Computed values

crystal  symmetry  case  theory  result
ScTi<sub>4</sub>Pt<sub>5</sub>  P4/mmm, No. 123  -  r2SCAN  average volume of scandium atoms by Bader partitioning 10.0 Å³; average volume of titanium atoms by Bader partitioning 9.8 Å³; average volume of platinum atoms by Bader partitioning 21.6 Å³
MnN<sub>2</sub>F<sub>4</sub>  C2/m, No. 12  -  r²SCAN+U+rVV10  net spin moment 0.43 μB/atom
La<sub>3</sub>Ag<sub>4</sub>Zn<sub>4</sub>  Immm, No. 71  -  r2SCAN  density of states at the Fermi level 0.80 per eV per atom
wurtzite ZnS  P63mc  P on S's site  r²SCAN with HSE06 band edges  zero-phonon line (ZPL) for electron capture at q = 0 2.48 eV; lattice relaxation energy for electron capture by the 0 charge state 0.25 eV; ⟨ħω⟩ (e⁻ capture, initial q = 0) 33 meV; lower-bound Huang-Rhys factor for capture of an electron by the defect with charge 0 7.5; classical barrier for nonradiative electron capture in the 0 charge state 5.01 eV; PL band maximum ħω_max for radiative capture of a CBM electron in charge state 0 2.24 eV